Computed values

formula & space group & method & remark & lowest zone-centre optic mode frequency (negative when imaginary) [cm⁻¹] \\
\hline
Al₃AgTi₂ & R-3m & EAM (force field) & doubtful: it relaxed to a cell whose proportions differ from the given one's by over 8% & -70.72 \\